Calculated properties

CdGeAsSb in Cc, No. 9 by SevenNet-0 (machine-learned potential) => lowest ω_opt(Γ) (< 0 if imaginary) 27.06 1/cm